{"formula": "hexagonal AuInS2", "sg": "P6_3/mmc", "xc": "hybrid DFT (HSE06)", "calculated bandgap energy [eV]": 1.82}